tetragonal Ba$_{2}$NiO$_{2}$F$_{2}$ [I4/mmm] by PBEsol => unit cell volume (14 atoms) 226.4 Å³
MnB2 [P6/mmm] by SevenNet-0 (machine-learned potential) (remark: not the ground state) => volume of the unit cell 22.45 Å³, number of formula units Z 1, volume per atom 7.482 Å³
tetragonal SrAlGaGe$_{2}$ [I$\bar{4}$m2] by HSE06 => conventional cell volume 224.0 Å³, number of formula units Z 2
hexagonal YAgO$_{2}$ [P6$_{3}$/mmc] by HSEsol => unit cell volume 128.3 Å³, number of formula units Z 2
ferberite (FeWO$_{4}$) [P2/c] by r2SCAN+U => cell volume V (Z = 2) 135.2 Å³
BaPtP2O7 [C2/m] by r2SCAN+rVV10 => unit-cell volume (Z = 4) 648.6 Å³
tetragonal ZrNb$_{2}$N [P4/nmm] by r2SCAN => cell volume (16 atoms) 242.6 Å³
tetragonal Rb$_{2}$OsRe$_{2}$O$_{12}$ [I4$_{1}$/a] by r2SCAN => unit-cell volume (Z = 4) 1345 Å³
tetragonal MgYScPt$_{2}$ [I$\bar{4}$m2] by HISS => unit cell volume 208.4 Å³, number of atoms in the cell 10, volume per atom 20.84 Å³
orthorhombic Rb$_{2}$FeO$_{3}$ [Cmcm] by r2SCAN+U => volume of the unit cell (Z = 4) 477.6 Å³
tetragonal MgLaLuO$_{4}$ [I4mm] by MS2 => unit cell volume 174.1 Å³, number of formula units Z 2, volume per atom 12.43 Å³
rhombohedral Fe$_{3}$GaN [R$\bar{3}$m] by r2SCAN => volume of the conventional unit cell (hexagonal axes, Z = 3) 167.1 Å³